Compound  Space group  Functional  Result
TiNi6Ge (titanium nickel germanide)  P4/mmm  r2SCAN meta-GGA  conventional cell volume 89.60 Å³; number of atoms in the cell 8
TaRuB  Pmma  r2SCAN meta-GGA  conventional cell volume (Z = 6) 217.6 Å³
GaIn3O6 (gallium indium oxide)  R3  MACE-MPA-0 (machine-learned potential)  cell volume V (hexagonal axes) 370.1 Å³; number of formula units Z 3
W3Mo3Al2  Pmm2  r²SCAN+SOC  cell volume (8 atoms) 122.0 Å³
Ni5PtSnTe2  I4mm  r2SCAN meta-GGA  volume of the unit cell (Z = 2) 288.9 Å³
YInV2O8 (yttrium indium vanadium oxide)  I-4  PBE+U  unit-cell volume (Z = 2) 285.2 Å³
Ge6SSe4Te  P3m1  PET-OMat-S (machine-learned potential)  unit cell volume (12 atoms) 290.3 Å³
Sn3SiGe  R3m  DFT (PBEsol)  unit-cell volume (hexagonal axes, 30 atoms) 874.4 Å³
intermetallic HfNi4Au  F-43m  vdW-DF-C09  volume of the unit cell 304.2 Å³; number of atoms in the cell 24; volume per atom 12.67 Å³
Ba18Y11BiMo6O54  P-1  r2SCAN meta-GGA  conventional cell volume (90 atoms) 1394 Å³
Cd15InSe16 (cadmium indium selenide)  Im-3m  B3LYP  unit cell volume (Z = 2) 1560 Å³
BiInSb2S6  Imm2  PET-OMAD-S (machine-learned potential)  unit cell volume 451.8 Å³; number of formula units Z 2
Li2TaNbO6 (lithium tantalum niobium oxide)  R-3  vdW-DF  conventional cell volume (hexagonal axes) 334.7 Å³; number of atoms in the cell 30
LaRu3Si2  P6/mmm  r2SCAN meta-GGA  conventional cell volume (Z = 1) 100.3 Å³
KLaHf2O6 (potassium lanthanum hafnium oxide)  Pmm2  MACE-MPA-0+D3(BJ) (machine-learned potential)  volume of the conventional unit cell (Z = 1) 138.7 Å³
Cd7Se5Te2  R3m  r2SCAN meta-GGA  volume of the unit cell (hexagonal axes) 1287 Å³; number of formula units Z 3